compound & symmetry & case & functional & result \\
\hline
calcium imide & R3m & - & r²SCAN, static, by perturbation theory & powder-averaged static SHG coefficient 3.50 pm/V; largest zero-frequency second-harmonic coefficient d for co-polarized fields 4.50 pm/V \\
titanium molybdenum nitride (TiMoN$_2$) & Imm2 & -1.6% isotropic strain within the (001) plane & DFT-PBE & V/N 9.6 Å³/atom \\